Computed values

Task: estimate the r2SCAN meta-GGA result for SrPbCdO2Br2 (Cm).
Answer: unit cell volume (14 atoms) 325.5 Å³

Q: What does vdW-DF2 give for Mo2VSe2Te4 (P3m1)?
A: The unit cell volume (Z = 1) is 252.8 Å³.

Task: estimate the EAM (force field) result for Au5Cu3 (I4mm).
Answer: unit cell volume 242.3 Å³ and number of atoms in the cell 16

Task: estimate the DFT (PBEsol) result for Cs2BaCdAs2 (C2).
Answer: unit cell volume 1787 Å³ and number of atoms in the cell 48

Task: estimate the r2SCAN meta-GGA result for Y4Pd5Pt (C2/m).
Answer: unit cell volume 407.4 Å³ and number of atoms in the cell 20

Q: What does DFT (PBEsol) give for CaAl2Se3S (Ccc2)?
A: The unit cell volume (Z = 4) is 662.0 Å³.

Task: estimate the r2SCAN meta-GGA result for Ti5Al3 (Fmmm).
Answer: unit cell volume (32 atoms) 524.9 Å³

Q: What does SevenNet-l3i5 (machine-learned potential) give for Sc2TiSiO7 (Cm)?
A: The unit cell volume (22 atoms) is 277.4 Å³.

Task: estimate the PET-OMat-S (machine-learned potential) result for spinel MnO2 (remark: not the ground state).
Answer: unit cell volume 555.7 Å³ and number of formula units Z 16

Q: What does PET-OMAD-S (machine-learned potential) give for Ta6W5Nb (Immm)?
A: The unit cell volume is 400.7 Å³ and the number of atoms in the cell is 24.

Q: What does EAM (force field) give for Cu8TiPt2 (Cm)?
A: The unit cell volume (22 atoms) is 270.0 Å³.

Task: estimate the r2SCAN meta-GGA result for HfRh6SiP3 (P-6).
Answer: unit cell volume 155.0 Å³, number of formula units Z 1 and volume per atom 14.09 Å³

Q: What does DFT (PBEsol) give for MgPb4S2Se3 (R3m)?
A: The unit cell volume (hexagonal axes, Z = 3) is 980.7 Å³.

Task: estimate the SevenNet-0 (machine-learned potential) result for Cd2AsBr (P3m1).
Answer: unit cell volume (Z = 1) 133.8 Å³ and volume per atom 33.45 Å³

Q: What does HSE06 hybrid DFT give for HfS (I4_1md)?
A: The unit cell volume is 136.1 Å³ and the number of atoms in the cell is 8.

Q: What does PBE+D3(BJ) give for ZrSnSSe3 (Cm)?
A: The unit cell volume is 588.1 Å³, the number of formula units Z is 4 and the volume per atom is 24.50 Å³.